Computed values

Ni1 O12 Te4 [P1, triclinic]
functional: r²SCAN+U
site moments (Ni): 1.67 μB

Zn3Cd3Se5Te [C2/m]
functional: DFT (LDA)
density of states within about 0.4 eV of the Fermi level: 0.276 states/eV per atom

Sc6CuAu5 [Cmmm]
functional: DFT-r2SCAN
electrons per atom (filled shells, Sc 3d): 1.9
band centre from the Fermi level (filled shells, Sc 3d): -2.35 eV
electrons per atom (filled shells, Cu 3d): 9.7
band centre from the Fermi level (filled shells, Cu 3d): -3.05 eV
electrons per atom (filled shells, Au 5d): 9.6
band centre from the Fermi level (filled shells, Au 5d): -5.29 eV

Co1 Ti3 [Immm, orthorhombic], under +1.5% shear between [100] and [001]
functional: MEAM (force field)
remark: doubtful: it relaxed to a cell whose proportions differ from the given one's by over 8%
lowest optical phonon at the zone centre (negative if imaginary): 122.8 cm⁻¹

C7H10NO5P [P-1]
functional: r²SCAN+rVV10
energy above hull: 163 meV/atom
cohesive energy: 4.81 eV/atom
density: 1.73 g/cm³

ordered Mg0.6Zn0.4O [C2/m, monoclinic]
functional: DFT-r2SCAN
density: 4.46 g/cm³
energy above competing phases: 58 meV/atom
cohesive energy: 4.61 eV/atom

BaB4O7 [Pmn21], at 600 K
functional: DFT-r2SCAN
frequency below which heat is carried (50%): 79 cm-1
frequency below which heat is carried (90%): 443 cm-1

I-42d CuInSe2(101) covered by I4/mmm Rb2HgO2(001)
functional: r²SCAN+rVV10
work of separation: 0.190 J/m²
shortest distance across: 3.37 Å
interface dipole: -1.71 eV

PdCu3Au4 [P4/mmm]
functional: DFT-r2SCAN
bulk modulus: 161 GPa

(NH4)2Zn5(HPO3)6·4H2O [P-1]
functional: DFT-HSE06
calculated band gap: 7.22 eV

diindium trioxide [C2/m, monoclinic]
functional: DFT-HSE06
calculated band gap: 2.52 eV
experiment: In2O3 (cubic, Ia-3): band gap 2.8 eV

Hf3 Se2 [I4/mmm, tetragonal], uniaxial strain ε = +1% along [110]
functional: rVV10
remark: without LO-TO splitting
highest zone-center phonon frequency: 186 cm⁻¹

Y2TiMoO8 [I-4]
functional: DFT-r2SCAN
remark: signs depend on the cell's orientation
Pockels coefficient (r41): -3.87 pm/V
Pockels coefficient (r63): -2.64 pm/V
Pockels coefficient (r13): -1.64 pm/V
Pockels coefficient (r51): -1.09 pm/V

4H-carborundum, C 1s XPS peak
functional: DFT-HSE06
binding energy from the valence band top: 280.85 eV

Ca4 Ge1 N4 [C2/c, monoclinic]
functional: DFT-r2SCAN
volume: 15.5 Å³ per atom

Co1 Fe3 Pt12 [P4/mmm, tetragonal]
functional: DFT-r2SCAN
states at the Fermi level: 0.75 per eV per atom